Calculated properties

B3AsSe2 (space group R3m) / r2SCAN+rVV10 / volume of the conventional unit cell (hexagonal axes, Z = 3) 278.6 Å³
PaPtGe (space group P63/mmc) / r2SCAN / volume of the conventional unit cell 245.0 Å³ / number of formula units Z 4 / volume per atom 20.42 Å³
Ag8GeS6 (space group Pna21) / PBEsol (remark: it relaxed far from the starting structure) / volume of the conventional unit cell 1150 Å³ / number of formula units Z 4
La2YLuO6 (space group P3m1) / AM05 / volume of the conventional unit cell (Z = 1) 143.6 Å³
Pt2Fe5Pd3 (space group P2/m) / SevenNet-l3i5 (machine-learned potential) / volume of the conventional unit cell 139.5 Å³ / number of atoms in the cell 10
Ca6SSe3Te2 (space group C2/m) / PBEsol / volume of the conventional unit cell 641.5 Å³ / number of atoms in the cell 24
Ta7Ge (space group I4/mmm) / PET-OMat-S (machine-learned potential) / volume of the conventional unit cell (16 atoms) 287.5 Å³
Sr2AsBr (space group C2/m) / optB88-vdW / volume of the conventional unit cell 264.5 Å³ / number of formula units Z 2
SrSc2SnO6 (space group R32) / PBE / volume of the conventional unit cell (hexagonal axes) 400.0 Å³ / number of atoms in the cell 30
B2 YMg (space group Pm-3m) / r2SCAN / volume of the conventional unit cell (2 atoms) 55.48 Å³
ZnAl2Se2Te2 (space group C2) / SevenNet-l3i5 (machine-learned potential) / volume of the conventional unit cell 399.1 Å³ / number of atoms in the cell 14 / volume per atom 28.50 Å³
IrCo2Ni2Si10 (space group R3m) / LDA / volume of the conventional unit cell (hexagonal axes, 45 atoms) 585.0 Å³ / volume per atom 13.00 Å³
LiMgPtPb (space group F-43m) / rMS-RPBEl / volume of the conventional unit cell (16 atoms) 288.6 Å³ / volume per atom 18.04 Å³
TlAl3P4 (space group P3m1) / GFN1-xTB (tight binding) / volume of the conventional unit cell (8 atoms) 189.0 Å³
BiTe (bismuth monotelluride) (space group Fm-3m) / r2SCAN+rVV10 / volume of the conventional unit cell 266.0 Å³ / number of formula units Z 4
MnRuAuAl (space group F-43m) / AM05 / volume of the conventional unit cell 226.6 Å³ / number of formula units Z 4